DFT results

Task: estimate the r2SCAN+rVV10 result for the (001) surface of CuGa3As2Se2 [P-4m2] (remark: may be polar).
Answer: surface energy per unit area 1.20 J/m2

Q: What does r2SCAN with spin–orbit coupling give for Pd6Ni2Cr [C2/m]?
A: The total spin magnetisation (μ₀M_spin) is 0.06 T.

Q: What does optB88-vdW give for a sheet of Hf2SnSe6 [C2/m] (1 layer)?
A: The cleavage energy Ecl is 0.35 J/m2.

Task: estimate the r2SCAN+rVV10 with HSE06 band edges result for substitutional Zn on the Ga site (ZnGa) in Ga2Te3 [Cc] (under growth conditions most conducive to the defect, on the 4a site at (0, 0.09, 0)).
Answer: formation energy (EF = Eg/2) 0.12 eV

Task: estimate the r2SCAN+rVV10 result for PdCs2I6 [I4/mmm].
Answer: zz component of the Cs electric-field-gradient tensor in its principal axis system 3.22 ×10²¹ V/m², Cs-site field-gradient asymmetry parameter 0.00, magnitude of CQ(Cs) 0.267 MHz and maximum cesium nuclear quadrupole resonance (NQR) frequency 0.057 MHz

Q: What does DFT-r2SCAN give for InAu3Ag2 [Pmmn]?
A: The formation energy is -0.10 eV atom⁻¹.

Q: What does DFT-r2SCAN give for ZrHf2Sc6 [P-6m2]?
A: The number of electrons per f.u. not assigned to any atom is 0.16.

Q: What does DFT-HSE06 give for Hg2CdMgSe4 [R3m] (ordered R3m structure with 20% unlike-atom pairs)?
A: The unit-cell parameter a is 4.330 angstrom, the unit-cell parameter c is 42.26 angstrom, the mass density is 6.199 g cm⁻³ and the mean distance to the closest neighbouring atom is 2.634 angstrom.

Q: What does DFT-HSE06 give for substitutional Nb on the Zr site (NbZr) in InMn4Zr [F-43m] (1 out of 4)?
A: The density of states within about 0.4 eV of the Fermi energy is 0.357 states/eV per atom, the spin polarization near the Fermi level is -29.76 %, the M_tot per cell is 58.22 μ_B and the largest local spin magnetic moment μ_spin is 4.181 μ_B.

Task: estimate the DFT-r2SCAN result for NbUB4 [P6/mmm].
Answer: reflectance at 450 nm 53 %, reflectance at 550 nm 56 %, reflectance at 633 nm 58 % and reflectance at 650 nm 59 %

Q: What does DFT-r2SCAN give for TaMg2N3 [C2/c]?
A: The Fröhlich coupling constant α for electrons is 1.37, the electron polaron binding energy Ep is 105 meV, the conduction-band polaron mass is 0.84 m_e, the valence-band Fröhlich constant is 1.38, the h⁺ polaron binding energy is 105 meV and the hole-polaron mass m_pol is 0.85 m_e.

Task: estimate the DFT-r2SCAN result for NbTiHf2O [P4/mmm].
Answer: bare intraband plasma frequency ħω_p 4.41 eV, lowest plasmon energy ħω_pl 9.36 eV, negative of the ratio of the real to the imaginary part of the permittivity at 633 nm 0.24, solar-weighted absorptance of an optically thick sample 40 %, visible light transmittance of a 10 nm film 24 % and spectral width of the hyperbolic regime 0.00 eV

Task: estimate the r2SCAN+rVV10 with HSE06 band edges result for Cl on S's site in alpha-SnS [Pnma] (remark: further charges may be stable).
Answer: (+/0) charge transition level above the VBM 1.17 eV and (+/0) charge transition level below the CBM 0.00 eV

Q: What does PBE0 give for BaCaDy4O8 [Pmc21] (remark: without LO-TO splitting)?
A: The highest-frequency Γ mode without LO–TO splitting is 640 1/cm.

Q: What does r2SCAN+rVV10 give for the cubic CdS(110)/β-K2SO4(010) interface?
A: The ideal work of separation is 0.513 J/m2, the closest atomic contact across the interface is 2.29 angstrom and the interface dipole potential is 1.01 eV.

Task: estimate the DFT-HSE06 result for OsBaRb2O4 [I-4].
Answer: calculated lowest direct bandgap 1.62 eV